Calculated properties

Sr4Au2BiAs in No. 123 / r2SCAN+rVV10 / volume of the unit cell: 231.5 Å³ / number of formula units Z: 1 / volume per atom: 28.94 Å³
CsAgCl2 in No. 166 / r2SCAN / volume of the unit cell (hexagonal axes, 12 atoms): 391.1 Å³ / volume per atom: 32.59 Å³
Mn2VO5 in No. 62 / HSE06 / volume of the unit cell: 390.7 Å³ / number of atoms in the cell: 32 / volume per atom: 12.21 Å³
NaHCl2 in No. 58 / PBEsol / volume of the unit cell: 166.2 Å³ / number of atoms in the cell: 8 / volume per atom: 20.77 Å³
V2Ni in Fm-3m / MEAM (force field) / volume of the unit cell: 189.3 Å³ / number of formula units Z: 4
ScTi2O5 in No. 63 / r2SCAN / volume of the unit cell (Z = 4): 385.9 Å³
ScGeTe3 in P-31m / rVV10 / volume of the unit cell (Z = 2): 318.2 Å³ / volume per atom: 31.82 Å³
LiGeSbSe3 in No. 156 / r2SCAN / volume of the unit cell: 139.4 Å³ / number of atoms in the cell: 6